Calculated properties

* V7O8 in C2: r2SCAN+U cell volume V 310.5 Å³, number of atoms in the cell 30
* LaAg$_{3}$Al$_{2}$ in Cmmm: SOGGA cell volume V (Z = 2) 232.6 Å³